{"compound": "Fe4V", "space_group": "P4_2/m", "method": "r2SCAN", "unit cell volume [Å³]": 238.2, "number of atoms in the cell": 20}
{"compound": "SrTiO3", "space_group": "Imma", "method": "rigid-ion Morse (force field)", "remark": "doubtful", "cell volume [Å³]": 241.4, "number of formula units Z": 4, "volume per atom [Å³]": 12.07}
{"compound": "EuTl", "space_group": "Pm-3m", "method": "r2SCAN", "unit cell volume [Å³]": 62.12, "number of formula units Z": 1, "volume per atom [Å³]": 31.06}
{"compound": "CdGeK2Te4", "space_group": "I-4", "method": "LDA", "unit cell volume (16 atoms) [Å³]": 560.6}